DFT results

PBE+D3(BJ) run on Zn3Cu5O8 (space group P4mm) (remark: another spin order may be lower) finished: total magnetization = 0.79 μB per formula unit
r²SCAN run on Ba2UCoO6 (space group Fm-3m) (remark: other calculations of this phase find no net moment) finished: total spin moment per formula unit = 3.0 μB
PBE run on NaReO4 (space group P6_422) finished: total magnetic moment per formula unit = 0.00 μB
r²SCAN+U run on KFe3O6 (space group P6322) (remark: the magnetic order is undecided) finished: total magnetic moment per formula unit = 0.00 μ_B